We ran DFT-LDA on the (100) surface plane of HfWSi (Pnma, no. 62) (13.8 Å film) and found that its work function is 3.66 eV. When Ni₅GeO₄(BO₃)₂ (Pmc2₁, no. 26) is calculated with HSE, the sizes of the largest moments within atomic spheres (Ni) is 1.69 μB and the sizes of the largest moments within atomic spheres (O) is 0.14 μB. We ran r2SCAN+rVV10 on Ag₃BiSe₃ (R3c, no. 161) and found that its hole mass (in the ab plane) is 0.31 m_e and its hole mass (along c) is 0.62 m_e. We ran rVV10 on C2H2O4 (P21/c) (at 1 GPa) (remark: without LO-TO splitting) and found that its highest zone-center phonon is 2783 cm⁻¹. When VFe5Al4 (P4/mmm) is calculated with r²SCAN, the magnetisation is 0.25 T and the spin polarisation at Fermi level is -48 %. When Sr₂IrP (P2₁/m, no. 11) is calculated with r2SCAN+rVV10, the interband ε2 (0.5 eV) is 22, the interband ε2 (0.75 eV) is 14, the interband ε2 (1 eV) is 12, the interband ε2 (1.25 eV) is 14, the interband ε2 (1.5 eV) is 11 and the interband ε2 (2 eV) is 9.9. We ran r²SCAN on CaZn₃Ti₄O₁₂ (Im3̄, no. 204) and found that its formation energy is -2.83 eV per atom. When ZrMo2 on c-BN(110) is calculated with r²SCAN, the interface energy is 3.11 J/m². We ran r²SCAN on SrRh₂ (P6₃/mmc, no. 194) and found that its mean Bader charge (Sr) is 1.28 e and its mean Bader charge (Rh) is -0.64 e. We ran r²SCAN on Y₂ZnAl₃ (P6₃/mmc, no. 194) and found that its mean Bader charge (Y) is 1.38 e, its mean Bader charge (Zn) is -1.05 e and its mean Bader charge (Al) is -0.57 e. We ran HSE06+SOC on verbeekite (PdSe₂) and found that its undoped Seebeck coefficient (best conducting, 600 K) is -395 μV/K, its undoped Seebeck coefficient (best conducting, 900 K) is -281 μV/K, its undoped Seebeck coefficient (second, 600 K) is -9 μV/K, its undoped Seebeck coefficient (second, 900 K) is -11 μV/K, its undoped Seebeck coefficient (third, 600 K) is -130 μV/K and its undoped Seebeck coefficient (third, 900 K) is -117 μV/K. When CaPd₆Bi₄ (P6̄m2, no. 187) is calculated with r²SCAN, the formation energy is -0.34 eV per atom. When Pb substituting for Ge in HfRu2Ge (Fm-3m) (1 in 8) is calculated with GGA-PBEsol, the substitution energy is 1.85 eV. When Ba₂BiTaO₆ (R3̄, no. 148) is calculated with r²SCAN, the vibrational free energy (50 K) is 45 meV/atom, the vibrational free energy (100 K) is 41 meV/atom, the vibrational free energy (200 K) is 23 meV/atom, the vibrational free energy (298 K) is -4 meV/atom, the vibrational free energy (600 K) is -128 meV/atom and the vibrational free energy (1000 K) is -348 meV/atom. When ScCu₂Zn₂ (P2₁/m, no. 11) is calculated with r²SCAN, the formation energy is -0.21 eV per atom. We ran r2SCAN+U on Ti3O5(SO3) (P1) and found that its field gradient Vzz (S) is -21.8 ×10²¹ V/m², its field gradient's asymmetry (S) is 0.13, its quadrupole coupling size (S) is 36.5 MHz and its highest NQR line (S) is 18.3 MHz.